Calculated properties

* strontium trisulfide in Pmma, carriers: holes: HSE06 hybrid DFT HSE06 hole effective mass along the lightest direction 0.56 m0, HSE06-calculated hole mass mh along the highest-mass direction 0.90 m0, assured hole density-of-states effective mass (HSE06) 0.66 m0, HSE06 hole complexity factor 1.0, assured hole Fermi surface complexity factor (HSE06) 1.0, smallest HSE06 direct gap between the top two valence bands near the band edge 1.11 eV